rhombohedral TiScP<sub>2</sub> (R-3m)
functional: MACE-MPA-0 (machine-learned potential)
bulk modulus K: 122 GPa

tetragonal CdCs<sub>2</sub>F<sub>4</sub> (I4/mmm)
functional: MACE-MPA-0 (machine-learned potential)
Voigt–Reuss–Hill shear modulus: 12.46 GPa
aggregate Young's modulus Y (VRH): 32.80 GPa
single-crystal elastic constant C11: 56.56 GPa
single-crystal elastic constant C12: 16.71 GPa
single-crystal elastic constant C13: 18.57 GPa
single-crystal elastic constant C33: 47.08 GPa

SnCdP<sub>2</sub> chalcopyrite, valence-band holes
functional: HSE06 with spin–orbit coupling
thermopower at 300 K for a doping level of 1e+18 cm⁻³: 441 μV K⁻¹
thermopower at 300 K for a doping level of 1e+19 cm⁻³: 262 μV K⁻¹
thermopower at 300 K for a doping level of 1e+20 cm⁻³: 131 μV K⁻¹
thermopower at 300 K for a doping level of 1e+21 cm⁻³: 45 μV K⁻¹

Ta2Co2Zn (P4/mbm)
functional: DFT (r2SCAN)
maximum ρλ over the transport axes: 28.9 ×10⁻¹⁶ Ω m²

rhombohedral CrInF<sub>6</sub> (R-3), temperature: 300 K
functional: r2SCAN+U
ω at 50% κ<sub>ph</sub> accumulation: 55 cm^-1
ω at 90% κ<sub>ph</sub> accumulation: 150 cm^-1

triclinic C<sub>30</sub>H<sub>24</sub>Cl<sub>6</sub>N<sub>4</sub>O<sub>8</sub>Zn<sub>2</sub> (P-1)
functional: r2SCAN+rVV10
second-order elastic constant C<sub>45</sub>: -3.2 GPa
second-order elastic constant C<sub>46</sub>: 0.4 GPa
second-order elastic constant C<sub>56</sub>: -3.3 GPa

monoclinic Mo<sub>2</sub>Mg<sub>4</sub>O<sub>9</sub> (C2/c)
functional: r2SCAN+rVV10
elastic shear modulus: 72 GPa
Young's modulus: 188 GPa

hexagonal BiGa<sub>5</sub>Sr<sub>5</sub> (P-6m2)
functional: DFT (r2SCAN)
⟨q<sub>Bader</sub>⟩(Sr): 1.26 e
⟨q<sub>Bader</sub>⟩(Ga): -0.84 e
⟨q<sub>Bader</sub>⟩(Bi): -2.08 e

cubic CdAg<sub>2</sub>Mg (Fm-3m)
functional: DFT (r2SCAN)
imaginary dielectric function ε<sub>2</sub> (interband only) at 0.5 eV: 32
imaginary dielectric function ε<sub>2</sub> (interband only) at 0.75 eV: 6.6
imaginary dielectric function ε<sub>2</sub> (interband only) at 1 eV: 2.5
imaginary dielectric function ε<sub>2</sub> (interband only) at 1.25 eV: 1.3
imaginary dielectric function ε<sub>2</sub> (interband only) at 1.5 eV: 0.76
imaginary dielectric function ε<sub>2</sub> (interband only) at 2 eV: 3.8

CuAuI2 (Pm)
functional: r2SCAN+rVV10
intralayer electron effective mass: 0.24 m₀
density of states effective mass for electrons: 0.27 m₀
conduction-band effective DOS at 300 K: 3.6e+18 cm⁻³
CB1–CB2 separation: 2.44 eV
effective hole mass: 0.50 m₀
effective hole mass in the layer plane: 0.40 m₀

hexagonal In<sub>3</sub>ZnY<sub>3</sub>Ge<sub>2</sub> (P-62m)
functional: DFT (r2SCAN)
V<sub>zz</sub>(Y): 2.69 ×10²¹ V/m²
asymmetry parameter of the electric field gradient at Y: 0.03
V<sub>zz</sub>(Zn): -1.43 ×10²¹ V/m²
asymmetry parameter of the electric field gradient at Zn: 0.00
modulus of the zinc nuclear quadrupole coupling e²Qq/h: 4.23 MHz
position of the highest-frequency peak in the zinc NQR spectrum: 1.27 MHz

Cs2Mg3ScF12 (R-3m)
functional: DFT (r2SCAN)
ħω_p: 0.66 eV
rms electron group velocity at E<sub>F</sub>: 0.70 ×10⁵ m/s
electrical resistivity times electron MFP: 82.2 ×10⁻¹⁶ Ω m²
minimum plasma energy ħω_p: 0.14 eV
maximum Drude plasma frequency: 0.80 eV
ρλ product along the best axis: 55.9 ×10⁻¹⁶ Ω m²